{"formula": "Cu3AsSe2S2 (101) surface", "sg": "C2, no. 5", "case": "Cu3AsSe2S2-terminated, with Cu3AsSe2S2 beneath", "xc": "r2SCAN", "outer atoms move out from slab middle (S) [Å]": 0.00, "outer atoms move out from slab middle (As) [Å]": 0.13}
{"formula": "AlTi4AsN2", "sg": "P-6m2, no. 187", "xc": "r2SCAN", "colour CIELAB (L*)": 78, "colour CIELAB (a*)": -2, "colour CIELAB (b*)": 1, "colour CIELAB (C*)": 2}
{"formula": "PtSrSi3", "sg": "I4mm, no. 107", "case": "under 5 GPa pressure", "xc": "r2SCAN+rVV10", "volume [Å³/atom]": 18}
{"formula": "Ga8C", "sg": "C2/c, no. 15", "xc": "r2SCAN", "calculated band gap [eV]": 0.0}
{"formula": "In2AlGaSe4", "sg": "P1", "xc": "vdW-DF-C09", "calculated smallest direct gap [eV]": 0.885}
{"formula": "RbTa2Se4", "sg": "C2/m", "xc": "r2SCAN+rVV10", "mean Bader charge (Rb) [e]": 0.81, "mean Bader charge (Ta) [e]": 1.56, "mean Bader charge (Se) [e]": -0.99}
{"formula": "Hf3Se4", "sg": "P63/m, no. 176", "xc": "r2SCAN", "resistivity times mean free path along worst axis [×10⁻¹⁶ Ω m²]": 80.2}
{"formula": "Zn6ScCa5", "sg": "Cmmm, no. 65", "xc": "r2SCAN", "wavelength (dip in reflectance) [nm]": 580, "reflectance (dip in reflectance) [%]": 48}
{"formula": "Hf2N2Se", "sg": "P63/mmc, no. 194", "xc": "r2SCAN", "distance to the next valence band [eV]": 0.14}
{"formula": "InCo2Sc", "sg": "Pmma, no. 51", "xc": "r2SCAN", "field gradient Vzz (Sc) [×10²¹ V/m²]": 2.69, "field gradient's asymmetry (Sc)": 0.49, "quadrupole coupling size (Sc) [MHz]": 14.3, "highest NQR line (Sc) [MHz]": 2.99, "field gradient Vzz (In) [×10²¹ V/m²]": 5.03, "field gradient's asymmetry (In)": 0.93}
{"formula": "Al2Ca3Si2 (010) surface", "sg": "Immm, no. 71", "case": "6.7 Å thick film", "xc": "LDA", "density of states within about 0.2 eV of the Fermi level [states/eV per atom]": 0.544}
{"formula": "Au2Cu3Pd3", "sg": "Pmmm, no. 47", "xc": "r2SCAN", "mean Bader basin volume (Pd) [Å³]": 15.3, "mean Bader basin volume (Cu) [Å³]": 11.2, "mean Bader basin volume (Au) [Å³]": 17.7}
{"formula": "Bi2Ba2O7", "sg": "Imma, no. 74", "case": "H interstitial defect (H_i)", "xc": "r2SCAN with HSE06 band edges", "transition level above valence band (+1/0) [eV]": 1.42, "transition level below conduction band (+1/0) [eV]": 0.01}
{"formula": "Ruddlesden-Popper Ba2SnO4", "sg": "I4/mmm", "case": "Gd on Ba's site", "xc": "HSE06", "remark": "4f levels left out", "transition level above valence band (+1/-1) [eV]": 3.93, "transition level below conduction band (+1/-1) [eV]": 0.44}
{"formula": "Zn2Ag4Ca", "sg": "I4/mmm, no. 139", "xc": "r2SCAN", "superconducting gap [meV]": 0.020, "London penetration depth [nm]": 38, "coherence length [nm]": 6400, "Sommerfeld coefficient with phonon enhancement [mJ/(K² mol of formula units)]": 8.6, "states of both spins at Fermi level [per eV per atom]": 0.37, "plasma energy [eV]": 6.1}
{"formula": "Np3PbTl2O12", "sg": "C2/m, no. 12", "xc": "r2SCAN+U", "energy of formation [eV/atom]": -2.2}
{"formula": "RhCoFeV", "sg": "I-4m2, no. 119", "xc": "r2SCAN", "energy of formation [eV/atom]": -0.2}
{"formula": "Ga9CdSb9Se", "sg": "R3m, no. 160", "xc": "HSE06+D3", "calculated band gap with spin-orbit coupling [eV]": 0.58, "density [g/cm³]": 5.75, "energy above competing phases [meV/atom]": 5}
{"formula": "Al4Ni15Hf", "sg": "P4/mmm, no. 123", "xc": "r2SCAN", "elastic constant (C11) [GPa]": 286, "elastic constant (C12) [GPa]": 154, "elastic constant (C13) [GPa]": 165, "elastic constant (C33) [GPa]": 270, "elastic constant (C44) [GPa]": 145, "elastic constant (C66) [GPa]": 138}
{"formula": "ZrSSe on WS2", "xc": "r2SCAN+rVV10 with HSE06 band edges", "remark": "this method failed a lab check: barrier for holes", "hole barrier from the lower sheet into the upper [eV]": 0.442}
{"formula": "TiAlLa3S7", "sg": "P63, no. 173", "case": "neutral Ti monovacancy (V_Ti), Ti-rich conditions", "xc": "r2SCAN", "unrelaxed formation energy [eV]": 2.04, "change of net moment [μB]": -4}
{"formula": "SrN2O6", "sg": "Fdd2, no. 43", "xc": "r2SCAN", "refractive indices for light polarised (along a)": 1.616, "refractive indices for light polarised (along b)": 1.606, "refractive indices for light polarised (along c)": 1.479, "experiment": "SrN2O6 (cubic, Pa-3): refractive index 1.5878 (at 589 nm), refractive index 1.567 (at 589 nm)"}
{"formula": "c-In2O3", "case": "pair made of In-site Mo and In-site Ga (Mo_In–Ga_In)", "xc": "r2SCAN", "lowest energy found relative to the nearest pair (charge +3, 5.08 Å apart) [eV]": 0.32, "lowest energy found relative to the nearest pair (charge +3, 5.13 Å apart) [eV]": 0.32}
{"formula": "Sn3Pt3LaBa2", "sg": "R32, no. 155", "xc": "HSEsol", "density of states within about 0.4 eV of the Fermi level [states/eV per atom]": 0.521, "highest zone-centre vibration of the computed cell [cm⁻¹]": 181.7}
{"formula": "Ni9SnMn2", "sg": "P-3m1, no. 164", "xc": "MACE-MPA-0 (machine-learned potential)", "lowest optical phonon at the zone centre (negative if imaginary) [cm⁻¹]": 98.34}
{"formula": "NbMnCoGa", "sg": "F-43m", "case": "(110) surface, 8.3 Å film", "xc": "PBEsol", "surface energy [J/m2]": 2.3}
{"formula": "VNiO4", "sg": "C2/m, no. 12", "xc": "r2SCAN+DMFT at 600 K, paramagnetic", "largest instantaneous local moment along one axis by DMFT [μB]": 1.44, "paramagnet's largest lasting local moment along one axis by DMFT [μB]": 0.90, "gap of the paramagnet by DMFT [eV]": 0.0}
{"formula": "NbZrLaO6", "sg": "P312, no. 149", "xc": "PBE0", "volume [Å³/atom]": 14}
{"formula": "RhAsS4", "sg": "C2/m, no. 12", "case": "n-type carriers", "xc": "HSE06+SOC", "Seebeck coefficient at 600 K (doping 1e+18 per cm³) [μV/K]": -649, "Seebeck coefficient at 600 K (doping 1e+19 per cm³) [μV/K]": -452, "Seebeck coefficient at 600 K (doping 1e+20 per cm³) [μV/K]": -273, "Seebeck coefficient at 600 K (doping 1e+21 per cm³) [μV/K]": -148}
{"formula": "AgCuPd2", "sg": "R-3m, no. 166", "xc": "r2SCAN", "colour CIELAB (L*)": 82, "colour CIELAB (a*)": 0.00, "colour CIELAB (b*)": 4, "colour CIELAB (C*)": 4}
{"formula": "MoZnSr2O6", "sg": "Fm-3m, no. 225", "case": "holes", "xc": "r2SCAN+SOC", "highest power factor over relaxation time (300 K) [×10¹⁰ W/(m K² s)]": 65, "highest power factor over relaxation time (600 K) [×10¹⁰ W/(m K² s)]": 120, "highest power factor over relaxation time (900 K) [×10¹⁰ W/(m K² s)]": 140}
{"formula": "Al2ZnIr2NiTi3", "sg": "Amm2, no. 38", "xc": "r2SCAN", "mean Bader charge (Ti) [e]": 1.46, "mean Bader charge (Ni) [e]": -2.35, "mean Bader charge (Ir) [e]": -2.56, "mean Bader charge (Zn) [e]": -0.12, "mean Bader charge (Al) [e]": 1.61}